Simulation summary

- ordered Hf0.5Zr0.5O2 [P21/c, monoclinic]: r2SCAN volume of the unit cell (12 atoms) 152.5 Å³
- cubic AgCu2Sc [Fm-3m, cubic]: r2SCAN conventional cell volume 244.8 Å³, number of formula units Z 4
- rhombohedral Al2SeTe [R3m, rhombohedral]: PBE+D3(BJ) cell volume (hexagonal axes) 329.3 Å³, number of formula units Z 3
- orthorhombic BiIO2Ra [Cmcm, orthorhombic]: PET-MAD-S 1.6 (machine-learned potential) unit-cell volume 545.6 Å³, number of formula units Z 4, volume per atom 27.28 Å³